Simulation summary

We ran r²SCAN+SOC on As4 Ba1 Mg5 in P-3m1, No. 164 and found that its valence split off energy is 0.28 eV, its valence spin splitting is 0.00 meV, its valence spin splitting coefficient α is 0.00 eV Å, its conduction spin splitting is 0.00 meV and its conduction spin splitting coefficient α is 0.00 eV Å.